Compound  Symmetry  Case  Method  Result
Mn6Ru2C  I4/mmm  -  r2SCAN  mean atomic volume 13 Å3/atom
ordered MgHf0.5Zr0.5  P2_1/m  -  r2SCAN  average Bader charge of Mg 0.51 e; average Bader charge of Hf -1.02 e; average Bader charge of Zr -0.01 e
Mg3MoO6(11-20) surface  R3  outermost layer O, subsurface 2 O and, on the other side, outermost layer 2 O, subsurface O  r2SCAN  mean surface energy γ 1.41 J/m²; offset of occupied surface levels above the VB edge 1.31 eV; mean tensile surface stress averaged over in-plane directions 1.6 N/m
Fe6CoRh5  Immm  -  r2SCAN  electric field gradient V_zz at Co -0.18 ×10²¹ V/m²; Co quadrupolar asymmetry parameter η_Q 0.25; Co quadrupolar coupling constant C_Q (absolute value) 1.85 MHz; highest ν_NQR(Co) 0.394 MHz